DFT results

| crystal | symmetry | method | energy above hull [meV/atom] | cohesive energy [eV/atom] | states at Fermi level [per eV per atom] | unenhanced Sommerfeld coefficient [mJ/(mol K²)] | density [g/cm³] |
|---|---|---|---|---|---|---|---|
| CoBe<sub>2</sub> intermetallic | No. 63 | r²SCAN | 2 | 4.33 | 0.30 | 2.13 | 5.16 |
| Pd<sub>6</sub>AgZn intermetallic | No. 12 | r²SCAN | 13 | 3.81 | 0.84 | 15.92 | 11.24 |